First-principles data

Q: What does r²SCAN+rVV10, harmonic give for cubic cesium tin(IV) iodide (Cs₂SnI₆) (Fm-3m) (element: Cs)?
A: The r2SCAN first phonon gap ω_top/ω_bottom (no gap = 1) is 1.16, the E_ZPE (r2SCAN) is 12.9 meV per atom, the r2SCAN vibrational entropy at 298 K is 511.2 J/(mol K), the mean vibration frequency of cesium atoms with the r²SCAN meta-GGA is 43 cm-1, the mean force constant of Cs (r2SCAN) is 15 N/m and the RMS displacement of Cs along one axis at 0 K (r2SCAN) is 0.0564 Å.

Q: What does r²SCAN, harmonic give for cubic aluminum nitride (AlN) (Fm-3m)?
A: The r2SCAN first phonon gap ω_top/ω_bottom (no gap = 1) is 1, the highest frequency in the r²SCAN phonon dispersion is 905 cm-1, the lowest Γ-point optical phonon frequency (r2SCAN, negative if imaginary) is 466 cm-1 and the r²SCAN-calculated harmonic lattice heat capacity C_v at 298 K is 31.4 J/(mol K).
As measured, AlN (wurtzite, P63mc) has a heat capacity of 30.6 J/(mol K) (300 K).

Q: What does r²SCAN, harmonic give for CaCl2 (I41/amd)?
A: The r2SCAN first phonon gap ω_top/ω_bottom (no gap = 1) is 1, the E_ZPE (r2SCAN) is 28.8 meV per atom, the r2SCAN vibrational entropy at 298 K is 111.6 J/(mol K) and the r²SCAN-calculated harmonic lattice heat capacity C_v at 298 K is 70.8 J/(mol K).
In experiments on CaCl2 (Pnnm), the standard entropy is 105 J/(mol K) (298 K) and the heat capacity is 72.59 J/(mol K).

Q: What does r²SCAN, harmonic give for tetragonal K-Mg-Bi compound KMgBi (P4/nmm) (element: K)?
A: The r2SCAN first phonon gap ω_top/ω_bottom (no gap = 1) is 1.31, the E_ZPE (r2SCAN) is 22.6 meV per atom, the r2SCAN vibrational entropy at 298 K is 127.5 J/(mol K), the r²SCAN-calculated harmonic lattice heat capacity C_v at 298 K is 72.3 J/(mol K), the mean vibration frequency of potassium atoms with the r²SCAN meta-GGA is 99 cm-1 and the RMS displacement of K along one axis at 298 K (r2SCAN) is 0.157 Å.

Task: estimate the r²SCAN, harmonic result for cubic cobalt nickel beryllium silicide (CoNiBeSi) (F-43m).
Answer: r2SCAN first phonon gap ω_top/ω_bottom (no gap = 1) 1.33, E_ZPE (r2SCAN) 56.9 meV per atom and r2SCAN vibrational entropy at 298 K 78.0 J/(mol K)

Task: estimate the r²SCAN+rVV10, harmonic result for orthorhombic LiSn₂As₃O₁₂ (Cmm2) (element: Sn).
Answer: r2SCAN first phonon gap ω_top/ω_bottom (no gap = 1) 1, E_ZPE (r2SCAN) 78.8 meV per atom, r2SCAN vibrational entropy at 298 K 277 J/(mol K), mean vibration frequency of tin atoms with the r²SCAN meta-GGA 221 cm-1, mean force constant of Sn (r2SCAN) 469 N/m and RMS displacement of Sn along one axis at 0 K (r2SCAN) 0.0289 Å

Q: What does r²SCAN+rVV10, harmonic give for tetragonal cesium copper magnesium telluride (CsCuMgTe₂) (I-4m2) (element: Cu)?
A: The r2SCAN first phonon gap ω_top/ω_bottom (no gap = 1) is 1.13, the E_ZPE (r2SCAN) is 20.9 meV per atom, the r2SCAN vibrational entropy at 298 K is 230.5 J/(mol K), the mean vibration frequency of copper atoms with the r²SCAN meta-GGA is 77 cm-1, the mean force constant ⟨F⟩ of copper calculated with r²SCAN including van der Waals interactions is 24 N/m and the RMS displacement of Cu along one axis at 0 K (r2SCAN) is 0.0622 Å.

Q: What does r²SCAN, harmonic give for cubic lithium lanthanum antimonide (LiLaSb) (F-43m)?
A: The r2SCAN first phonon gap ω_top/ω_bottom (no gap = 1) is 1.17, the E_ZPE (r2SCAN) is 32.3 meV per atom and the r2SCAN vibrational entropy at 298 K is 111.3 J/(mol K).

Q: What does r²SCAN, harmonic give for triclinic lanthanum diarsenide (LaAs₂) (P-1)?
A: The r2SCAN first phonon gap ω_top/ω_bottom (no gap = 1) is 1.18, the E_ZPE (r2SCAN) is 24.2 meV per atom and the r2SCAN vibrational entropy at 298 K is 117.0 J/(mol K).

Task: estimate the r²SCAN, harmonic result for bromellite (beryllium oxide) (BeO).
Answer: r2SCAN first phonon gap ω_top/ω_bottom (no gap = 1) 1.07, E_ZPE (r2SCAN) 117.2 meV per atom and r2SCAN vibrational entropy at 298 K 13.4 J/(mol K)
As measured, BeO (P63mc) has a standard entropy of 13.77 J/(mol K) (alpha, 298.15 K).

Task: estimate the r²SCAN+rVV10, harmonic result for trigonal AsSeI (P3m1).
Answer: r2SCAN first phonon gap ω_top/ω_bottom (no gap = 1) 1, E_ZPE (r2SCAN) 20.3 meV per atom, r2SCAN vibrational entropy at 298 K 132.0 J/(mol K) and r²SCAN-calculated harmonic lattice heat capacity C_v at 298 K 72.9 J/(mol K)

Q: What does r²SCAN, harmonic give for orthorhombic tantalum nickel germanide (TaNiGe) (Pnma) (element: Ge)?
A: The r2SCAN first phonon gap ω_top/ω_bottom (no gap = 1) is 1.05, the E_ZPE (r2SCAN) is 34.0 meV per atom, the r2SCAN vibrational entropy at 298 K is 94.8 J/(mol K), the mean vibration frequency of germanium atoms with the r²SCAN meta-GGA is 222 cm-1, the mean force constant of Ge (r2SCAN) is 236 N/m and the RMS displacement of Ge along one axis at 0 K (r2SCAN) is 0.0361 Å.